Simulation summary

LiBaCeTe3 in Cmcm by HSE → theoretical band gap 1.8 eV
Sr2Bi2O7 in Imma, #74 by r²SCAN → mean Bader charge (Sr) 1.65 e, mean Bader charge (Bi) 2.62 e, mean Bader charge (O) -1.22 e
SrCr2F6 in C2/m, #12 by r²SCAN+U → bulk modulus 55 GPa
Sr2RuN2 in I4/mmm, #139 by MACE-MPA-0 (machine-learned potential) → shear modulus (Hill average) 31.64 GPa, Young's modulus (Hill average) 81.07 GPa, elastic constant C11 89.03 GPa, elastic constant C12 42.42 GPa, elastic constant C13 34.98 GPa, elastic constant C33 168.3 GPa
Pnma YF3(010)/I4/mmm PbF4(001) interface by r²SCAN+rVV10 with HSE06 band edges → valence offset (film less substrate) 1.40 eV, conduction offset (film less substrate) 7.96 eV
B2 lanthanum arsenide by r²SCAN+rVV10 → states at the Fermi level per eV per atom of its element (La 5d) 0.21, states at the Fermi level per eV per atom of its element (La 4f) 0.066, states at the Fermi level per eV per atom of its element (As 4s) 0.003, states at the Fermi level per eV per atom of its element (As 4p) 0.24
tetragonal yttrium niobate, hole transport by r²SCAN with spin–orbit coupling → highest power factor over relaxation time (300 K) 24 ×10¹⁰ W/(m K² s), highest power factor over relaxation time (600 K) 36 ×10¹⁰ W/(m K² s), highest power factor over relaxation time (900 K) 38 ×10¹⁰ W/(m K² s)
Ni2Ge(BO3)2 in R-3 by r²SCAN+U+rVV10 → energy of formation -1.7 eV/atom
NaInSnS4 in I-4, #82 by r²SCAN with spin–orbit coupling → valence spin splitting 4 meV, valence spin splitting coefficient α 0.08 eV Å, conduction spin splitting 0.00 meV
CaAl2Te4 in Cccm by GGA-PBEsol (remark: without LO-TO splitting) → top optical phonon 353 cm-1
Cd4AsTe2I in I-42m, #121 by r²SCAN+rVV10 → hole mass (in the ab plane) 0.56 m_e, hole mass (along c) 0.74 m_e
AlTe in C2/m by r²SCAN with spin–orbit coupling → valence spin splitting 0.00 meV, valence spin splitting coefficient α 0.00 eV Å, conduction spin splitting 0.00 meV, conduction spin splitting coefficient α 0.00 eV Å
La2MgNiO6 in R-3, #148 by r²SCAN+U → static permittivity 23
Li(NH3)B3H8 in Cc, electrons by r²SCAN with spin–orbit coupling → Seebeck coefficient at 600 K (doping 1e+18 per cm³) -688 μV/K, Seebeck coefficient at 600 K (doping 1e+19 per cm³) -490 μV/K, Seebeck coefficient at 600 K (doping 1e+20 per cm³) -296 μV/K, Seebeck coefficient at 600 K (doping 1e+21 per cm³) -120 μV/K
monoclinic hafnium oxide in P21/c, #14, hafnium-site niobium next to hafnium-site silicon by PBE0 (remark: some electrons of Si_Hf(-2) may be the host's own) → binding energy (positive if they attract) (Nb_Hf(-1) + Si_Hf(-2) → Nb_Hf–Si_Hf(-3)) -0.23 eV
La2ScFeO6 in P-6m2, #187 by r²SCAN → energy of formation -2.9 eV/atom
Ba6Bi3O2 in I4/mmm, #139 by MACE-MPA-0 (machine-learned potential) → lowest optical phonon at the zone centre (negative if imaginary) -50.08 cm⁻¹
SrZrN2 in R-3m by HSE06 with spin–orbit coupling → undoped Seebeck coefficient (600 K) -364 μV/K, undoped Seebeck coefficient (900 K) -286 μV/K
Cd2HgZnSe4 in Pm, #6 by Stillinger-Weber (force field) → lowest optical phonon at the zone centre (negative if imaginary) 61.99 cm⁻¹
Zr2NbCo2 in Immm, #71, under biaxial strain of +2.4% in the (001) plane by GGA-PBEsol → lowest optical phonon at the zone centre (negative if imaginary) 125.6 cm⁻¹
Bi2In4S9 in P21/m, #11 by derived from a search for surface states (r²SCAN+rVV10) → share of the crystal's semilocal gap that the face keeps 43 %
P4/mmm MnIr(112)/Fm-3m PbTe(110) junction by r²SCAN+rVV10 (remark: this method failed a lab check: work of separation) → work of separation 2.00 J/m²
C16H14CdN6S4 in P-1, #2, n-type carriers by HSE06 with spin–orbit coupling (remark: The electrons are so heavy that they may hop rather than move in bands, which the calculation assumes) → Seebeck coefficient at 600 K (doping 1e+18 per cm³) -714 μV/K, Seebeck coefficient at 600 K (doping 1e+19 per cm³) -515 μV/K, Seebeck coefficient at 600 K (doping 1e+20 per cm³) -315 μV/K, Seebeck coefficient at 600 K (doping 1e+21 per cm³) -97 μV/K
Fd-3m MgAl2O4(110) on Cmc21 HfGeTe4(010) by r²SCAN+rVV10 with HSE06 band edges → valence offset (film less substrate) -3.34 eV, conduction offset (film less substrate) 3.27 eV
MgAu5Bi in P4/mmm, #123, neutral antisite gold on the bismuth sublattice, 28-atom simulation cell by optB88-vdW → density of states within about 0.4 eV of the Fermi level 0.361 states/eV per atom
Li2Cu2TeO6 in C2/m, #12 by r²SCAN+U → sizes of spin moments (with spin-orbit coupling, Cu) 0.68 μB
La6RuAg2 in P21/c, #14 by r²SCAN → mean Bader basin volume (La) 30.7 Å³, mean Bader basin volume (Ru) 27.8 Å³, mean Bader basin volume (Ag) 33.6 Å³
MnAu2Zn3 in Cmmm by r²SCAN (remark: metallic, and in good metals electrons carry most of the heat) → bulk over shear modulus 3.34, longitudinal sound speed 3.78 km/s, transverse sound speed 1.75 km/s, mean sound speed 1.97 km/s, Debye temperature 237 K, minimum lattice thermal conductivity 0.66 W/(m K)
RbCsSc2Se4 in P-6m2, #187 by DFT-LDA → elastic constant C13 29.19 GPa, elastic constant C33 97.03 GPa, elastic constant C44 31.19 GPa, Poisson's ratio (Hill average) 0.251, longitudinal speed of sound in a polycrystal 4.209 km/s, transverse speed of sound in a polycrystal 2.427 km/s
Ba3AlO in Pm-3m, #221 by TM → density of states within about 0.2 eV of the Fermi level 0.995 states/eV per atom
Ho(SeO3)F in P21/c, #14 by r²SCAN (remark: 4f levels left out) → energy above hull 0.0 meV/atom, density 6.50 g/cm³
ScTi4N5 in C2/m, #12 by r²SCAN → net moment 0.0 μB/atom